DFT results

Experimentally, GdTe (Fm-3m) has a band gap of 0 eV (cubic, metallic, no gap). Calculations on rock-salt gadolinium monotelluride with HSE yield a calculated bandgap energy of 0.00 eV. Calculations on a TiSi2-type titanium digermanide(001) slab with r²SCAN yield a specific surface energy of 1.64 J m⁻². Calculations on electrons in Mg5ZnO6 in C2/m with r2SCAN+SOC yield a Seebeck coefficient α for a doping density of 1e+18/cm³ at 600 K of -450 uV/K, a Seebeck coefficient α for a doping density of 1e+19/cm³ at 600 K of -257 uV/K and a Seebeck coefficient α for a doping density of 1e+20/cm³ at 600 K of -95 uV/K. Calculations on orthorhombic sodium palladium phosphide Na₂PdP in Cmcm, orthorhombic with r²SCAN yield a minimum palladium–phosphorus bond distance d_min of 2.32 Å and a minimum sodium–phosphorus bond distance d_min of 2.92 Å. Calculations on holes in C4H8Li2O8 in P-1 with HSE06+SOC yield a Seebeck coefficient α for a doping density of 1e+18/cm³ at 600 K of 767 uV/K, a Seebeck coefficient α for a doping density of 1e+19/cm³ at 600 K of 569 uV/K, a Seebeck coefficient α for a doping density of 1e+20/cm³ at 600 K of 370 uV/K and a Seebeck coefficient α for a doping density of 1e+21/cm³ at 600 K of 161 uV/K. Calculations on the face-centered cubic Th(110)/cubic InAs(110) interface with r2SCAN+rVV10 with HSE06 band edges (remark: this method failed a lab check: a barrier's change between two metals on one substrate) yield a barrier height ΦBn of -0.277 eV and a barrier height ΦBp of 0.567 eV. With r²SCAN, we obtain for tetragonal VCrIr₆ intermetallic in P4/mmm, tetragonal an E_form of -0.38 eV/atom. Calculations on amorphous Si88Al12 oxynitride with 7% N with HSE (remark: a learned potential made the glass) yield a calculated band gap Eg including band-tail states of 5.504 eV. With r²SCAN, we obtain for rhombohedral niobium molybdenum tin silicide Nb₃Mo₃SnSi in R3, rhombohedral a Vzz(Nb) of 4.38 ×10²¹ V/m², a Nb-site field-gradient asymmetry parameter of 0.13, a Nb quadrupolar coupling magnitude of 33.9 MHz, a highest ν_NQR(Nb) of 5.64 MHz, a Vzz(Mo) of 7.32 ×10²¹ V/m² and a Mo-site field-gradient asymmetry parameter of 0.02. Calculations on S vacancy in Cu2MgSiS4 in I-42m with DD-RSH-CAM yield a transition level ε(+2/0) measured from the VBM of 0.96 eV, a transition level ε(+2/0) measured down from the CBM of 2.78 eV, a transition level ε(0/−1) measured from the VBM of 2.94 eV, a transition level ε(0/−1) measured down from the CBM of 0.80 eV, a transition level ε(−1/−2) measured from the VBM of 3.28 eV and a transition level ε(−1/−2) measured down from the CBM of 0.47 eV. Calculations on monoclinic As₂AuGe in C2/m, monoclinic (at a pressure of 10 GPa) with r2SCAN+SOC yield an average DOS within approximately ±0.2 eV of the Fermi level of 0.313 states/eV per atom and a Fermi-surface average of vF of 9.504 10⁵ m/s. Calculations on tetragonal calcium palladium gold nitride Ca₂PdAuN in P4/mmm, tetragonal with r²SCAN yield an unscreened Drude ħω_p of 3.13 eV, a lowest unscreened intraband plasma energy over electric-field directions of 2.15 eV, a lowest plasmon energy ħω_pl of 9.46 eV, a solar absorptance at zero transmittance of 48 % and a spectral width of the indefinite-permittivity range of 0.83 eV.